First-principles data

## BeCdSn2As4 in I-4, Sn on Cd's site
hybrid DFT (HSE06) results
remark: further charges may be stable
double donor level (2+/+) above Ev: 0.81 eV
double donor level (2+/+) below Ec: 0.02 eV
donor level (+/0) above Ev: 0.83 eV
donor level (+/0) below Ec: 0.00 eV

## rock-salt MgO, Hᵢ-Al_Mg pair
DFT (r2SCAN) results
transition level (2+/0) above Ev: 3.51 eV